Calculations on Pt₅ScTi₄ (space group No. 123) with DFT-r2SCAN yield a calculated Eg (with SOC) of 0.00 eV.